DFT results

## W12SiB6 (Im-3)
r2SCAN results
permittivity at 633 nm (ε1): 4.3
permittivity at 633 nm (ε2): 26